Simulation summary

Calculations on Cd2PI (space group P-42c) with DFT (r2SCAN) yield a cell volume V of 513.0 Å³ and a number of formula units Z of 4.
With DFT (PBEsol), we obtain for Ti2BN (space group Cmcm) a cell volume V of 158.7 Å³ and a number of formula units Z of 4.